Calculated properties

At the r2SCAN level, LiIrTe<sub>2</sub> (R-3m) shows a lowest optical phonon at the zone centre (negative if imaginary) of 62.52 cm⁻¹.